We ran r2SCAN+U on AcCeK₂O₄ (space group No. 10) and found that its sizes of spin moments (with spin-orbit coupling, Ce) is 0.92 μB.